First-principles data

compound	space group	case	functional	result
HfSeHBr	R3m	-	r²SCAN+D3(BJ)	electron effective mass 0.65 m_e
MgZnTe2	I-42d	N on Te's site, in the growth that favours it most	r²SCAN+rVV10 with HSE06 band edges	ΔEf(q = +1) with the Fermi energy at the VBM 3.45 eV; ΔEf(q = 0) with the Fermi energy at the VBM 2.76 eV; ΔEf(q = -1) with the Fermi energy at the VBM 2.87 eV
Rb2TeSe2	Imm2	-	r²SCAN+rVV10	DOS effective mass md* of the conduction band 0.83 m_e; conduction band effective density of states Nc at 300 K 1.9e+19 cm^-3; energy separation between the two lowest conduction bands 1.10 eV; effective mass of holes 1.4 m_e; mdh* 2.5 m_e; Nv at 300 K 1e+20 cm^-3
Pd2As	Amm2	-	r2SCAN meta-GGA	average atomic basin volume of palladium from Bader analysis 16.2 Å^3; average atomic basin volume of arsenic from Bader analysis 15.3 Å^3
PtAg3Au4	I4/mmm	-	r2SCAN meta-GGA	unscreened Drude ħω_p 6.99 eV; localized surface plasmon resonance quality factor −ε1/ε2 at 633 nm 0.89; absorptance averaged over the solar spectrum in the opaque limit 28 %; luminous transmittance T_lum for a 10 nm thin film 38 %; spectral width of the hyperbolic regime 0.00 eV; mean imaginary part of the interband dielectric function from 800 to 2500 nm 18
SmFe2Ge2	I4/mmm	-	r2SCAN meta-GGA	unscreened plasma frequency 3.88 eV; root-mean-square Fermi velocity 5.46 ×10⁵ m/s; product of resistivity and mean free path 19.9 ×10⁻¹⁶ Ω m²; smallest intraband plasma frequency 3.70 eV; ωp,max 4.23 eV; resistivity–mean free path product along the best axis 19.4 ×10⁻¹⁶ Ω m²
ScMg2Rh4In	P4/mmm	-	r2SCAN meta-GGA	resistivity–mean free path product along the worst axis 14.8 ×10⁻¹⁶ Ω m²
Y4Mg2C	Cmmm	-	r2SCAN meta-GGA	elastic stiffness constant C11 112 GPa; elastic stiffness constant C12 33.9 GPa; elastic stiffness constant C13 33.2 GPa; elastic stiffness constant C22 83.0 GPa; elastic stiffness constant C23 36.9 GPa; elastic stiffness constant C33 105 GPa